First-principles data

- amorphous W₆₅Al₆Si₂₉ alloy: r2SCAN (remark: a learned potential made the glass; some cells are partly ordered) specific electrical resistance at 300 K (Kubo-Greenwood) 186 micro-ohm cm
- amorphous Zr₆₅W₁₄Cu₁₂Si₉ alloy: r2SCAN (remark: a learned potential made the glass) specific electrical resistance at 300 K (Kubo-Greenwood) 172 micro-ohm cm
- amorphous Mo₆₄Nb₃₆ alloy: r2SCAN (remark: a learned potential made the glass) specific electrical resistance at 300 K (Kubo-Greenwood) 104 micro-ohm cm